Calculated properties

TlBi2InO6 (space group R3) / DFT (r2SCAN) / unit cell volume (hexagonal axes): 451.2 Å³ / number of formula units Z: 3